Simulation summary

| Crystal | Space group | Method | Result |
|---|---|---|---|
| Ruddlesden–Popper Sr₃Ti₂O₇ | I4/mmm | SevenNet-0 (machine-learned potential) | cell volume V (24 atoms) 318.1 Å³ |
| YCu₂Ni₂In | P-4m2 | r2SCAN | cell volume V (12 atoms) 178.3 Å³ |